* Bi4GaYZn3 (space group P21/c): r2SCAN+rVV10 cell volume 1837 Å³, number of atoms in the cell 72
* BeMgP4SiSn (space group I-4): PET-MAD-S 1.6 (machine-learned potential) cell volume 329.8 Å³, number of formula units Z 2